| Compound | Symmetry | Method | Remark | Mixing energy relative to IrCo and NiCo in the I41/amd structure [meV atom⁻¹] | Poisson's ratio (Voigt–Reuss–Hill average) | Longitudinal acoustic velocity (polycrystalline average) [km s⁻¹] | vt (polycrystal) [km s⁻¹] | Elastic Debye temperature θD [K] |
|---|---|---|---|---|---|---|---|---|
| NiIr3Co4 | C222 | GGA-PBEsol | doubtful: it relaxed to a cell whose proportions differ from the given one's by over 8% | 25.13 | 0.262 | 5.644 | 3.206 | 466.4 |